Simulation summary

Compound, Space group, Case, Theory, Remark, Result
ClCsHORb, P1, +1.5% biaxial strain in the (001) plane, MACE-MPA-0 (machine-learned potential), -, volume 29.3 Å³ per atom
BiBr6CaK, P-31c, -, r²SCAN+rVV10, -, "electrons per atom (filled shells, K 3p) 6.0; band centre from the valence band top (filled shells, K 3p) -11.83 eV; electrons per atom (filled shells, Bi 6s) 2.0; band centre from the valence band top (filled shells, Bi 6s) -9.06 eV; electrons per atom (filled shells, Bi 6p) 2.0; electrons per atom (filled shells, Br 4p) 5.6"
AlCuMoNi, P4mm, +1% biaxial strain in the (100) plane, r2SCAN meta-GGA, -, density of states within about 0.2 eV of the Fermi level 0.485 states/eV per atom; mean Fermi velocity 4.915 10⁵ m/s
Ba2HInO3, P4/nmm, "bands: r2scan, direction: fastest, kelvin: 300, field: 100, length: 50", Monte Carlo on r²SCAN's valleys, still rising where the simulation ends, maximum drift velocity of electrons 1.33 10⁷ cm/s
Ba3BiNaO6, R-3c, -, r2SCAN meta-GGA, -, "electrons per atom (filled shells, O 2p) 5.2; band centre from the valence band top (filled shells, O 2p) -1.11 eV"
AgO5SbSi, Pnna, -, r²SCAN with spin–orbit coupling, -, r2SCAN gap with the coupling 2.26 eV
Ir3SbTe2, P-3m1, -, r²SCAN+D4, -, shear modulus 21 GPa; Young's modulus 60 GPa
Au2MgO4, I4_1/a, n-type carriers, r²SCAN with spin–orbit coupling, -, highest power factor over relaxation time (300 K) 11 ×10¹⁰ W/(m K² s); highest power factor over relaxation time (600 K) 23 ×10¹⁰ W/(m K² s); highest power factor over relaxation time (900 K) 27 ×10¹⁰ W/(m K² s)
BaCu2S2, I4/mmm, n-type carriers, HSE06 with spin–orbit coupling, -, Seebeck coefficient at 900 K (doping 1e+18 per cm³) -579 μV/K; Seebeck coefficient at 900 K (doping 1e+19 per cm³) -382 μV/K; Seebeck coefficient at 900 K (doping 1e+20 per cm³) -194 μV/K; Seebeck coefficient at 900 K (doping 1e+21 per cm³) -54 μV/K
Bi2Se5Sr2, P-3m1, -, r²SCAN+rVV10, -, "barrier to sliding 2.85 meV/Å²; barrier to sliding, at the harder gap if there are two 2.85 meV/Å²"
CaIn7Ir2 (1 0 0), I4/mmm, 4.6 Å film, r2SCAN meta-GGA, -, density of states within about 0.2 eV of the Fermi level 0.692 states/eV per atom
NbSi, Pm-3m, -, r²SCAN+rVV10, doubtful: it includes the strain energy of another functional's geometry, energy relative to the Cmcm structure 459.5 meV/atom